DFT-PBEsol run on tetragonal Ba2GaO3Cl (space group P4/nmm, no. 129) finished: conventional cell volume (14 atoms) = 241.8 Å³
PBE+D3 run on strontianite (SrCO3) finished: conventional cell volume (20 atoms) = 260.6 Å³
DFT-r2SCAN run on triclinic Na2HfSi2O7 (space group P-1, no. 2) finished: conventional cell volume = 296.9 Å³, number of atoms in the cell = 24, volume per atom = 12.37 Å³
DFT-HSE06 run on rhombohedral Sc5Ga3N8 (space group R-3m, no. 166) finished: conventional cell volume (hexagonal axes, 48 atoms) = 506.3 Å³
DFT-r2SCAN run on monoclinic K2HgCl4 (space group C2/m, no. 12) finished: conventional cell volume (14 atoms) = 407.8 Å³
r²SCAN+rVV10 run on orthorhombic La3RhSb (space group Pnma, no. 62) finished: conventional cell volume (20 atoms) = 601.6 Å³
DFT-PBEsol run on Ta2NbW3Mo6 (space group Immm) finished: conventional cell volume = 380.8 Å³, number of atoms in the cell = 24, volume per atom = 15.87 Å³
r²SCAN+rVV10 run on monoclinic Co2Sb2Se5 (space group P2/m, no. 10) finished: conventional cell volume = 1547 Å³, number of formula units Z = 8, volume per atom = 21.48 Å³
r²SCAN+D3(BJ) run on monoclinic TaPtSe3Te (space group Cm, no. 8) finished: conventional cell volume = 282.5 Å³, number of atoms in the cell = 12, volume per atom = 23.54 Å³
AM05 run on TaHfMo2P4 (space group Amm2) finished: conventional cell volume (Z = 2) = 241.9 Å³
PET-OMat-S (machine-learned potential) run on monoclinic Cr3Te4 (space group C2/m, no. 12) finished: conventional cell volume = 348.3 Å³, number of atoms in the cell = 14, volume per atom = 24.88 Å³
DFT-PBEsol run on cubic Na3Li (space group Fm-3m, no. 225) finished: conventional cell volume (16 atoms) = 517.0 Å³
DFT-PBEsol run on alpha-MoSi2 (space group I4/mmm) finished: conventional cell volume (Z = 2) = 79.68 Å³
PET-OMat-S (machine-learned potential) run on Ag2Cu2TiS4 (space group I-42m) finished: conventional cell volume (18 atoms) = 363.0 Å³
DFT-r2SCAN run on orthorhombic AuB (space group Fmmm, no. 69) finished: conventional cell volume = 230.5 Å³, number of atoms in the cell = 16
r²SCAN+U run on monoclinic BaSr7Cu4Co4O24 (space group Cm, no. 8) finished: conventional cell volume = 909.6 Å³, number of atoms in the cell = 80